Simulation summary

r²SCAN+rVV10 run on hexagonal Cr2AlC (0001)/orthorhombic Ir3Si4 (100) finished: work of separation = 4.29 J/m², shortest distance across = 2.21 Å, contact potential = -0.170 eV
r²SCAN+rVV10 run on tetragonal NbP (101)/orthorhombic BiInO3 (010) (remark: this method failed a lab check: work of separation) finished: work of separation = 2.50 J/m²
r²SCAN+rVV10 run on Fm-3m Co(111) on P63/mcm Ti5Si3(0001) finished: work of separation = 4.29 J/m², shortest distance across = 2.27 Å, contact potential = 0.77 eV
r²SCAN+rVV10 run on orthorhombic Bi2SiO5 (110)/tetragonal Ga2AsP (112) [zincblende (110)] finished: work of separation = 1.22 J/m², shortest distance across = 1.91 Å, interface dipole = -1.91 eV